Computed values

| Compound | Symmetry | Method | Result |
|---|---|---|---|
| V$_{2}$ZrN | P4/nmm | MS-B86bl | volume of the unit cell 104.8 Å³; number of formula units Z 2; volume per atom 13.10 Å³ |
| AlIn$_{2}$P$_{2}$Sb | Imm2 | PET-OMat-S (machine-learned potential) | volume of the conventional unit cell 329.7 Å³; number of formula units Z 2 |
| Ga$_{3}$In$_{4}$P$_{3}$As$_{4}$ | R3m | hybrid DFT (HSE06) | conventional cell volume (hexagonal axes) 1046 Å³; number of formula units Z 3 |
| ZnBaGe | P6$_{3}$/mmc | DFT (LDA) | conventional cell volume (6 atoms) 154.8 Å³ |
| Ga2Al3AsSb4 | R3m | MACE-MPA-0 (machine-learned potential) | cell volume V (hexagonal axes, 30 atoms) 854.9 Å³ |
| Ti$_{2}$HfSe$_{6}$ | P$\bar{3}$1m | DFT (LDA) | cell volume V (9 atoms) 187.8 Å³ |
| In$_{4}$CdSb$_{4}$S | R3m | DFT (r2SCAN) | conventional cell volume (hexagonal axes, Z = 3) 1002 Å³ |
| Al$_{2}$Ir | P4/mmm | DFT (r2SCAN) | unit-cell volume 50.77 Å³; number of atoms in the cell 3 |
| WAu4 | I4/m | DFT (PBEsol) | unit cell volume 165.9 Å³; number of formula units Z 2 |
| monoclinic zirconium dioxide | - | SevenNet-l3i5 (machine-learned potential) | unit-cell volume (Z = 4) 146.8 Å³ |
| scheelite-type RbO$_{4}$I | - | DFT (r2SCAN) | cell volume V 454.6 Å³; number of atoms in the cell 24 |
| AuNiSb$_{4}$ | P4/mmm | DFT (r2SCAN) | volume of the unit cell (Z = 1) 144.6 Å³ |
| AlGaO$_{3}$ | R32 | hybrid DFT (HSE06) | volume of the unit cell (hexagonal axes) 271.2 Å³; number of formula units Z 6 |
| Ni4Be8Si | I4/m | DFT (r2SCAN) | volume of the unit cell (Z = 2) 227.2 Å³ |
| InPdRuAl | F$\bar{4}$3m | HISS+SOC | volume of the conventional unit cell (Z = 4) 240.4 Å³ |
| Ba23AgW7TcO48 | F-43m | HSEsol | cell volume (Z = 4) 5331 Å³ |